r2SCAN+rVV10 predicts that C2H6O2 [P212121] has a mean Bader charge on carbon atoms of 0.51 e, a mean Bader charge on hydrogen atoms of 0.23 e and a mean Bader charge on oxygen atoms of -1.21 e. r2SCAN+rVV10 predicts that C9H24Cl2N2O [P-1] has a mean Bader charge on carbon atoms of 0.17 e, a mean Bader charge on hydrogen atoms of 0.14 e, a mean Bader charge on oxygen atoms of -1.18 e, a mean Bader charge on nitrogen atoms of -1.12 e and a mean Bader charge on chlorine atoms of -0.77 e. r²SCAN predicts that Zr₂RuAl₃ [R-3m, #166] has a mean Bader charge on zirconium atoms of 1.22 e, a mean Bader charge on ruthenium atoms of -3.56 e and a mean Bader charge on aluminum atoms of 0.37 e. r²SCAN gives AgPd₂F₆ [P4₂/mnm, #136] a mean Bader charge on silver atoms of 0.96 e, a mean Bader charge on palladium atoms of 1.43 e and a mean Bader charge on fluorine atoms of -0.64 e.